DFT results

We ran r2SCAN+rVV10 on monoclinic CaGa$_{4}$O$_{7}$ (No. 15) and found that its unit-cell volume (48 atoms) is 643.7 Å³ and its volume per atom is 13.41 Å³.

When Mo2CuNi (Pmm2) is calculated with OFR2, the cell volume V (Z = 1) is 52.41 Å³.

We ran PBEsol on KAlF4 (P4/mbm) and found that its unit cell volume is 158.5 Å³ and its number of formula units Z is 2.

When orthorhombic CuRu$_{4}$ (No. 71) is calculated with PBEsol, the cell volume is 130.3 Å³ and the number of formula units Z is 2.

When trigonal KO$_{6}$Pt$_{2}$ (No. 162) is calculated with r2SCAN, the cell volume V is 140.5 Å³, the number of formula units Z is 1 and the volume per atom is 15.61 Å³.

We ran PBEsol on HfTaSi (Fmmm) and found that its unit cell volume is 417.6 Å³ and its number of formula units Z is 8.

When rhombohedral BiCaO$_{6}$SbTi (No. 146) is calculated with rev-vdW-DF2+U, the unit cell volume (hexagonal axes, Z = 3) is 422.4 Å³.

When monoclinic Bi$_{2}$FInO$_{4}$ (No. 12) is calculated with PBEsol, the cell volume is 222.3 Å³, the number of atoms in the cell is 16 and the volume per atom is 13.89 Å³.

We ran r2SCAN on trigonal Ca$_{5}$O$_{15}$V$_{4}$ (No. 150) and found that its unit-cell volume (Z = 1) is 263.8 Å³.

When Mn2PdAuSb2 (P-4m2) is calculated with MACE-MPA-0 (machine-learned potential), the volume of the unit cell is 127.4 Å³ and the number of atoms in the cell is 6.

When Al5AsSb4 (R3m) is calculated with r2SCAN+SOC, the volume of the conventional unit cell (hexagonal axes) is 843.2 Å³ and the number of formula units Z is 3.

We ran BLYP on rhombohedral antimony(III) telluride (remark: it relaxed far from the starting structure) and found that its volume of the conventional unit cell (hexagonal axes, Z = 3) is 858.1 Å³.

When tetragonal CSi$_{7}$ (No. 115) is calculated with MS1, the cell volume V is 139.7 Å³ and the number of formula units Z is 1.

When rhombohedral Co$_{3}$F$_{8}$Li$_{2}$ (No. 166) is calculated with rev-vdW-DF2, the unit cell volume (hexagonal axes, 39 atoms) is 447.3 Å³ and the volume per atom is 11.47 Å³.

We ran r2SCAN+U on triclinic silver(I) dichromate (Ag$_{2}$Cr$_{2}$O$_{7}$) (No. 2) and found that its unit cell volume is 305.6 Å³ and its number of atoms in the cell is 22.

We ran r2SCAN on Ti2Pt (I4/mmm) and found that its cell volume is 95.16 Å³ and its number of atoms in the cell is 6.

We ran PBEsol on monoclinic BiSbSeTe$_{2}$ (No. 8) and found that its volume of the conventional unit cell (20 atoms) is 614.0 Å³ and its volume per atom is 30.70 Å³.

We ran PBEsol on CsSnBr3 (R-3c) and found that its volume of the conventional unit cell (hexagonal axes, Z = 6) is 1137 Å³.

We ran MACE-MPA-0 (machine-learned potential) on trigonal CoTaTi (No. 156) and found that its unit cell volume is 44.21 Å³ and its number of formula units Z is 1.

We ran r2SCAN on CoPt2Al2 (Imm2) and found that its cell volume V is 137.4 Å³ and its number of atoms in the cell is 10.

We ran rev-vdW-DF2 on HfZr2C3 (P3m1) and found that its cell volume is 96.27 Å³ and its number of formula units Z is 1.

When rhombohedral Al$_{2}$HfO$_{6}$Pb (No. 155) is calculated with MACE-MPA-0 (machine-learned potential), the unit cell volume (hexagonal axes, 30 atoms) is 326.0 Å³ and the volume per atom is 10.87 Å³.

When Hf4NbMoC4N2 (C2) is calculated with HSE06, the unit-cell volume (Z = 2) is 276.2 Å³.

When orthorhombic Mg$_{2}$MnO$_{6}$Sn (No. 73) is calculated with r2SCAN+U+rVV10, the unit-cell volume (Z = 8) is 845.6 Å³.

When tetragonal Ag$_{2}$Br$_{2}$Cl$_{3}$Cs$_{3}$ (No. 139) is calculated with HSE06, the unit cell volume (Z = 2) is 760.3 Å³ and the volume per atom is 38.02 Å³.

When rhombohedral MgO$_{2}$Zn (No. 160) is calculated with AM05, the unit cell volume (hexagonal axes) is 144.2 Å³ and the number of atoms in the cell is 12.

When orthorhombic hafnium monosilicide (HfSi) (No. 65) is calculated with PBE, the volume of the unit cell (Z = 2) is 70.67 Å³.

We ran r2SCAN on monoclinic Pt$_{2}$Y$_{3}$Zn$_{4}$ (No. 12) and found that its unit cell volume is 355.0 Å³, its number of atoms in the cell is 18 and its volume per atom is 19.72 Å³.

When Ti6RuCu3 (P4/mmm) is calculated with r2SCAN+rVV10, the unit cell volume (10 atoms) is 148.2 Å³.

When tetragonal dihafnium silicide (Hf$_{2}$Si) (No. 140) is calculated with PET-OMAD-S (machine-learned potential), the cell volume is 218.7 Å³ and the number of atoms in the cell is 12.

We ran r2SCAN on Ba4AuZn (P4/mmm) and found that its cell volume is 256.9 Å³ and its number of formula units Z is 1.

We ran PBEsol on La3Sb5O12 (I-43m) and found that its unit cell volume is 1370 Å³, its number of atoms in the cell is 80 and its volume per atom is 17.12 Å³.